{"compound": "Ba2FeScAsO3", "space_group": "P4/nmm", "method": "r2SCAN", "volume of the conventional unit cell [Å³]": 289.8, "number of formula units Z": 2, "volume per atom [Å³]": 18.11}
{"compound": "tetragonal CaHfN₂", "space_group": "P4/nmm", "method": "HSE06", "volume of the conventional unit cell (8 atoms) [Å³]": 124.9}
{"compound": "La2Rh17", "space_group": "R-3m", "method": "r2SCAN", "volume of the conventional unit cell (hexagonal axes, Z = 3) [Å³]": 913.1}
{"compound": "hexagonal Cu₆In₂BiSb", "space_group": "P6̄m2", "method": "rSCAN", "volume of the conventional unit cell [Å³]": 178.9, "number of atoms in the cell": 10}
{"compound": "HoCuPF", "space_group": "P4/nmm", "method": "r2SCAN", "volume of the conventional unit cell [Å³]": 114.6, "number of atoms in the cell": 8}
{"compound": "hexagonal Zr₃O", "space_group": "P6₃22", "method": "SevenNet-0 (machine-learned potential)", "volume of the conventional unit cell (Z = 2) [Å³]": 146.1}
{"compound": "hcp titanium", "method": "r2SCAN", "volume of the conventional unit cell [Å³]": 34.73, "number of atoms in the cell": 2}
{"compound": "trigonal In₄NAs₃", "space_group": "P3m1", "method": "SG4", "volume of the conventional unit cell [Å³]": 197.5, "number of atoms in the cell": 8}
{"compound": "rhombohedral Rb₂Sn₂O₃", "space_group": "R3̄m", "method": "SevenNet-l3i5+D3(BJ) (machine-learned potential)", "volume of the conventional unit cell (hexagonal axes, 21 atoms) [Å³]": 486.2, "volume per atom [Å³]": 23.15}
{"compound": "monoclinic PbCu₂O₃", "space_group": "P2/m", "method": "SevenNet-0 (machine-learned potential)", "volume of the conventional unit cell (Z = 1) [Å³]": 84.61}
{"compound": "rhombohedral RbGeF₃", "space_group": "R3m", "method": "r2SCAN", "volume of the conventional unit cell (hexagonal axes) [Å³]": 297.0, "number of atoms in the cell": 15}
{"compound": "orthorhombic Pb₃(CN₂)S₂", "space_group": "Cmc2₁", "method": "r²SCAN+rVV10", "volume of the conventional unit cell [Å³]": 682.2, "number of formula units Z": 4, "volume per atom [Å³]": 21.32}
{"compound": "ZnHg3Ge2Te8", "space_group": "C2", "method": "r2SCAN", "volume of the conventional unit cell [Å³]": 919.3, "number of formula units Z": 2}
{"compound": "cubic YRuGa₃", "space_group": "Pm3̄m", "method": "r2SCAN", "volume of the conventional unit cell (Z = 3) [Å³]": 260.6}
{"compound": "orthorhombic monostrontium ruthenate (SrRuO₃)", "space_group": "Cmcm", "method": "SevenNet-0 (machine-learned potential)", "volume of the conventional unit cell [Å³]": 250.2, "number of formula units Z": 4}
{"compound": "rhombohedral elemental antimony", "method": "vdW-DF", "volume of the conventional unit cell (hexagonal axes) [Å³]": 216.0, "number of atoms in the cell": 6}